[r²SCAN] Zr₂Pt₉Ga in P4/mmm: energy above hull = 0.0 meV/atom, cohesive energy = 6.36 eV/atom, states at Fermi level = 0.33 per eV per atom, unenhanced Sommerfeld coefficient = 9.2 mJ/(mol K²), density = 17.55 g/cm³, formation energy with spin-orbit coupling = -0.880 eV/atom
[r²SCAN+rVV10] Ca2GaBiSb in Pmmn: energy above hull = 99 meV/atom, cohesive energy = 3.32 eV/atom, states at Fermi level = 0.28 per eV per atom, unenhanced Sommerfeld coefficient = 3.35 mJ/(mol K²), density = 5.61 g/cm³, formation energy with spin-orbit coupling = -0.748 eV/atom
[r²SCAN] Sr₆Al₂Bi in Immm: energy above hull = 90 meV/atom, cohesive energy = 2.60 eV/atom, states at Fermi level = 0.48 per eV per atom, unenhanced Sommerfeld coefficient = 10.17 mJ/(mol K²), density = 3.66 g/cm³, formation energy with spin-orbit coupling = -0.347 eV/atom
[r²SCAN] Pt₄GaSi in P4/mmm: energy above hull = 0.0 meV/atom, cohesive energy = 5.74 eV/atom, states at Fermi level = 0.14 per eV per atom, unenhanced Sommerfeld coefficient = 1.92 mJ/(mol K²), density = 15.35 g/cm³, formation energy with spin-orbit coupling = -0.662 eV/atom
[r²SCAN+rVV10] Ca3In5Br12 in P-62m: energy above hull = 41 meV/atom, cohesive energy = 3.31 eV/atom, states at Fermi level = 0.19 per eV per atom, unenhanced Sommerfeld coefficient = 9.0 mJ/(mol K²), density = 4.37 g/cm³
[r²SCAN] La2Sc2Ga2O in I4/mmm: energy above hull = 0.0 meV/atom, cohesive energy = 4.93 eV/atom, states at Fermi level = 0.33 per eV per atom, unenhanced Sommerfeld coefficient = 5.46 mJ/(mol K²), density = 5.51 g/cm³
[r²SCAN] La₂Mg₆Ag in C2/m: energy above hull = 55 meV/atom, cohesive energy = 2.46 eV/atom, states at Fermi level = 0.49 per eV per atom, unenhanced Sommerfeld coefficient = 10.44 mJ/(mol K²), density = 3.77 g/cm³
[r²SCAN] Ni₁₅Cu₄Ga in P4/mmm: energy above hull = 47 meV/atom, cohesive energy = 4.42 eV/atom, states at Fermi level = 0.76 per eV per atom, unenhanced Sommerfeld coefficient = 35.8 mJ/(mol K²), density = 9.28 g/cm³
[r²SCAN] Ti2RuSi2 in P4/mbm: energy above hull = 45 meV/atom, cohesive energy = 5.83 eV/atom, states at Fermi level = 0.50 per eV per atom, unenhanced Sommerfeld coefficient = 5.95 mJ/(mol K²), density = 5.79 g/cm³
[r²SCAN] HfRh3 in Pm-3m: energy above hull = 0.0 meV/atom, cohesive energy = 6.45 eV/atom, states at Fermi level = 0.80 per eV per atom, unenhanced Sommerfeld coefficient = 7.56 mJ/(mol K²), density = 13.47 g/cm³, formation energy with spin-orbit coupling = -0.779 eV/atom; vs experimental value: Sommerfeld coefficient 10.16 mJ/(mol K²) (annealed 3 h at 1700 C, low-temperature specific heat)
[r²SCAN] Ca2ScPd2 in P4/mbm: energy above hull = 102 meV/atom, cohesive energy = 3.87 eV/atom, states at Fermi level = 0.64 per eV per atom, unenhanced Sommerfeld coefficient = 7.50 mJ/(mol K²), density = 4.83 g/cm³
[r²SCAN] VW₄Mo₃ in Immm: energy above hull = 6 meV/atom, cohesive energy = 6.74 eV/atom, states at Fermi level = 0.43 per eV per atom, unenhanced Sommerfeld coefficient = 8.08 mJ/(mol K²), density = 14.42 g/cm³, formation energy with spin-orbit coupling = -0.048 eV/atom
[r²SCAN+rVV10] La₇AsS₅ in Cmcm: energy above hull = 49 meV/atom, cohesive energy = 5.84 eV/atom, states at Fermi level = 0.50 per eV per atom, unenhanced Sommerfeld coefficient = 15.5 mJ/(mol K²), density = 5.82 g/cm³
[r²SCAN] Pd6Ag5Sb in Immm: energy above hull = 0.0 meV/atom, cohesive energy = 3.65 eV/atom, states at Fermi level = 0.26 per eV per atom, unenhanced Sommerfeld coefficient = 7.4 mJ/(mol K²), density = 10.98 g/cm³, formation energy with spin-orbit coupling = -0.193 eV/atom
[r²SCAN+rVV10] CrTi2Te6 in P-3m1: energy above hull = 6 meV/atom, cohesive energy = 3.85 eV/atom, states at Fermi level = 0.41 per eV per atom, unenhanced Sommerfeld coefficient = 8.64 mJ/(mol K²), density = 6.28 g/cm³, formation energy with spin-orbit coupling = -0.674 eV/atom
[r²SCAN] Na₂LiMnAs₂ in Ibam: energy above hull = 24 meV/atom, cohesive energy = 2.76 eV/atom, states at Fermi level = 0.22 per eV per atom, unenhanced Sommerfeld coefficient = 3.12 mJ/(mol K²), density = 3.44 g/cm³